## amorphous SnO2, Ti incorporated on the Sn site (Ti_{Sn}), mean over sites
hybrid DFT (HSE06) results
remark: this method missed its lab check; a learned potential made the glass; only 2 of 6 sites gave a value
vertical defect level above Ev, charge state -1 to 0: 2.52 eV
unrelaxed charge transition level, energy below E_CBM, -1 → 0 in the -1 geometry: -0.18 eV